Calculated properties

According to r2SCAN+rVV10, C₁₀H₁₆Ag₂Br₄N₄ (space group P2₁/c) has an electrons per atom (filled shells, H 1s) of 0.7, a band centre from the valence band top (filled shells, H 1s) of -6.94 eV, an electrons per atom (filled shells, Br 4p) of 5.6 and a band centre from the valence band top (filled shells, Br 4p) of -1.96 eV.

According to r2SCAN, K2NiF4-type Ca2GeO4 (space group I4/mmm) has an electrons per atom (filled shells, Ge 4s) of 0.5, a band centre from the valence band top (filled shells, Ge 4s) of -7.94 eV, an electrons per atom (filled shells, Ge 4p) of 0.9, a band centre from the valence band top (filled shells, Ge 4p) of -4.94 eV, an electrons per atom (filled shells, O 2p) of 5.2 and a band centre from the valence band top (filled shells, O 2p) of -2.15 eV.

According to r2SCAN, Na4Ga3Ge3O12I (space group P-43n) has an electrons per atom (filled shells, Ge 4p) of 1.0, a band centre from the valence band top (filled shells, Ge 4p) of -3.91 eV, an electrons per atom (filled shells, O 2p) of 5.1, a band centre from the valence band top (filled shells, O 2p) of -2.28 eV, an electrons per atom (filled shells, I 5p) of 5.7 and a band centre from the valence band top (filled shells, I 5p) of -0.03 eV.

At the r2SCAN+rVV10 level, C₆H₁₄S₂Te (space group P1̄) shows an electrons per atom (filled shells, C 2p) of 3.3, a band centre from the valence band top (filled shells, C 2p) of -4.93 eV, an electrons per atom (filled shells, H 1s) of 0.7, a band centre from the valence band top (filled shells, H 1s) of -4.69 eV, an electrons per atom (filled shells, Te 5s) of 1.9 and a band centre from the valence band top (filled shells, Te 5s) of -10.02 eV.

According to r2SCAN, Rh₂CuSn₂ (space group Pmma) has an electrons per atom (filled shells, Rh 4d) of 8.5, a band centre from the Fermi level (filled shells, Rh 4d) of -2.77 eV, an electrons per atom (filled shells, Cu 3d) of 9.8, a band centre from the Fermi level (filled shells, Cu 3d) of -2.92 eV, an electrons per atom (filled shells, Sn 5s) of 1.4 and a band centre from the Fermi level (filled shells, Sn 5s) of -8.14 eV.

According to r2SCAN+U, NaMgVCl₆ (space group P3̄1c) has an electrons per atom (filled shells, V 3d) of 3.3, a band centre from the valence band top (filled shells, V 3d) of -1.86 eV, an electrons per atom (filled shells, Cl 3p) of 5.6 and a band centre from the valence band top (filled shells, Cl 3p) of -2.36 eV.

According to r2SCAN, HfNb3Co8 (space group P3m1) has an electrons per atom (filled shells, Hf 5d) of 3.2, a band centre from the Fermi level (filled shells, Hf 5d) of -2.80 eV, an electrons per atom (filled shells, Nb 4d) of 4.4, a band centre from the Fermi level (filled shells, Nb 4d) of -2.36 eV, an electrons per atom (filled shells, Co 3d) of 7.7 and a band centre from the Fermi level (filled shells, Co 3d) of -2.69 eV.

At the r2SCAN level, Ta3NiRu2 (space group Cmmm) shows an electrons per atom (filled shells, Ta 5d) of 3.9, a band centre from the Fermi level (filled shells, Ta 5d) of -3.20 eV, an electrons per atom (filled shells, Ni 3d) of 8.8, a band centre from the Fermi level (filled shells, Ni 3d) of -2.55 eV, an electrons per atom (filled shells, Ru 4d) of 7.3 and a band centre from the Fermi level (filled shells, Ru 4d) of -3.53 eV.

According to r2SCAN, LaAgInGa2 (space group I-4m2) has an electrons per atom (filled shells, In 5s) of 1.0, a band centre from the Fermi level (filled shells, In 5s) of -6.40 eV, an electrons per atom (filled shells, In 5p) of 2.1, a band centre from the Fermi level (filled shells, In 5p) of -3.50 eV, an electrons per atom (filled shells, Ga 4s) of 1.1 and a band centre from the Fermi level (filled shells, Ga 4s) of -6.93 eV.

According to r2SCAN+rVV10, C6H12MgO14P2 (space group P-1) has an electrons per atom (filled shells, O 2p) of 4.9 and a band centre from the valence band top (filled shells, O 2p) of -3.80 eV.

At the r2SCAN+U level, LaMnO₃ (lanthanum manganese oxide) (space group P6₃/mmc) shows an electrons per atom (filled shells, La 5d) of 1.1, a band centre from the Fermi level (filled shells, La 5d) of -3.40 eV, an electrons per atom (filled shells, La 4f) of 0.2, a band centre from the Fermi level (filled shells, La 4f) of -2.21 eV, an electrons per atom (filled shells, Mn 3d) of 4.9 and a band centre from the Fermi level (filled shells, Mn 3d) of -3.69 eV.

At the r2SCAN level, La₂Pd₅Sn₂ (space group P4/mmm) shows an electrons per atom (filled shells, La 5d) of 2.0, a band centre from the Fermi level (filled shells, La 5d) of -2.62 eV, an electrons per atom (filled shells, La 4f) of 0.2, a band centre from the Fermi level (filled shells, La 4f) of -2.26 eV, an electrons per atom (filled shells, Pd 4d) of 9.3 and a band centre from the Fermi level (filled shells, Pd 4d) of -3.00 eV.

At the r2SCAN level, Zr₄Re₂N (space group Fd3̄m) shows an electrons per atom (filled shells, Zr 4d) of 2.9, a band centre from the Fermi level (filled shells, Zr 4d) of -2.16 eV, an electrons per atom (filled shells, Re 5d) of 6.0, a band centre from the Fermi level (filled shells, Re 5d) of -2.09 eV, an electrons per atom (filled shells, N 2p) of 4.1 and a band centre from the Fermi level (filled shells, N 2p) of -4.20 eV.

At the r2SCAN level, Y₃AuGe₃ (space group C2/m) shows an electrons per atom (filled shells, Y 4d) of 2.1, a band centre from the Fermi level (filled shells, Y 4d) of -2.40 eV, an electrons per atom (filled shells, Au 5d) of 9.5, a band centre from the Fermi level (filled shells, Au 5d) of -5.67 eV, an electrons per atom (filled shells, Ge 4s) of 1.4 and a band centre from the Fermi level (filled shells, Ge 4s) of -9.00 eV.

According to r2SCAN, Y₂PdSi₃ (space group P6/mmm) has an electrons per atom (filled shells, Y 4d) of 2.1, a band centre from the Fermi level (filled shells, Y 4d) of -2.67 eV, an electrons per atom (filled shells, Pd 4d) of 9.3, a band centre from the Fermi level (filled shells, Pd 4d) of -4.14 eV, an electrons per atom (filled shells, Si 3p) of 3.0 and a band centre from the Fermi level (filled shells, Si 3p) of -3.66 eV.

At the r2SCAN level, Sr₂Rh₃CuZn₄ (space group P4̄m2) shows an electrons per atom (filled shells, Rh 4d) of 9.0, a band centre from the Fermi level (filled shells, Rh 4d) of -1.80 eV, an electrons per atom (filled shells, Cu 3d) of 9.8, a band centre from the Fermi level (filled shells, Cu 3d) of -2.96 eV, an electrons per atom (filled shells, Zn 3d) of 10 and a band centre from the Fermi level (filled shells, Zn 3d) of -7.03 eV.